First-principles data

| formula | space group | case | method | remark | result |
|---|---|---|---|---|---|
| ordered Hg0.8Cd0.2Te0.2Se0.8 | I-4m2, #119 | (001)-oriented surface | r2SCAN+rVV10 | - | surface energy γ 0.24 J/m^2 |
| Ra4Pd | P2/m, #10 | - | r2SCAN+rVV10 | - | hyperbolic bandwidth 0.00 eV; mean imaginary part of the interband dielectric function from 800 to 2500 nm 24 |
| ScSbSe3 | - | 2D form, +1.6% equibiaxial in-plane strain | HSE06 | - | computed band gap 1.55 eV |
| Hf2NbWC4 | C2/m | - | LDA (VWN) | - | average DOS within approximately ±0.2 eV of the Fermi level 0.325 states/eV per atom |
| RhIr4Ga5 | P4/mmm, #123 | - | r²SCAN | metallic, and in good metals electrons carry most of the heat | B/G ratio 3.29; longitudinal wave velocity 4.79 km/s; sound velocity v_T (shear mode) 2.23 km/s; average sound velocity 2.51 km/s; Debye temperature θ_D 311 K; minimum phonon thermal conductivity 0.89 W/(m·K) |
| RuRh2Pt6 | C2/m | - | r²SCAN | metallic, and in good metals electrons carry most of the heat | B/G ratio 2.55; longitudinal wave velocity 4.62 km/s; sound velocity v_T (shear mode) 2.35 km/s; average sound velocity 2.63 km/s; Debye temperature θ_D 319 K; minimum phonon thermal conductivity 0.86 W/(m·K) |
| SrCeCuSe2S | Cmcm, #63 | - | r2SCAN+rVV10 shifted to the HSE06 gap | - | index of refraction along a at a wavelength of 589 nm 2.50; refractive index n_b at 589 nm 2.42; c-axis refractive index at 589 nm 2.50 |
| C8H7BF3K | Pca21 | - | r2SCAN+rVV10 | - | average Bader volume of K 19.6 Å^3; average Bader volume of B 1.4 Å^3; average Bader volume of C 12.0 Å^3; average Bader volume of H 6.7 Å^3; average Bader volume of F 15.6 Å^3 |
| Ba2HgF6 | P21/c | - | r²SCAN | - | cell volume per atom 18.9 A^3/atom |
| Ti3Ir2PdGaAl2 | Amm2 | - | r²SCAN | - | elastic constant C11 257 GPa; elastic constant C12 124 GPa; elastic constant C13 117 GPa; elastic constant C22 303 GPa; elastic constant C23 151 GPa; elastic constant C33 308 GPa |
| K3BiS3 | P213, #198 | - | r²SCAN | - | crystallographic density D_x 3.29 g/cm^3; ΔE vs. competing phases -68 meV per atom; cohesive energy per atom 3.10 eV per atom |
| MgV4O5 | I4/m, #87 | - | HSE06 | - | net magnetic moment μ 0.00 μB/atom |
| BiZnO3 | R3, #146 | H in an interstitial position (H_{i}), equilibrated with the crystal's decomposition phases | r2SCAN with HSE06 band edges | further charges may be stable | charge-state +1 formation energy (E_F at the VB maximum) -0.29 eV; charge-state -1 formation energy (E_F at the VB maximum) 1.67 eV |
| Pu2Br3F2 | C2/m, #12 | - | r2SCAN+rVV10 | - | energy above the convex hull 32 meV per atom; cohesive energy per atom 4.70 eV per atom; crystallographic density D_x 7.15 g/cm^3; spin-orbit-corrected formation energy per atom -2.687 eV per atom |
| ordered BaTe0.5Se0.5 | R-3m, #166 | - | r2SCAN+rVV10 | - | in-plane (ab) hole effective mass 0.71 m₀; c-axis hole effective mass 0.99 m₀ |
| CaYNiSe3 | C2/m, #12 | - | HSE06 | - | computed band gap 1.34 eV |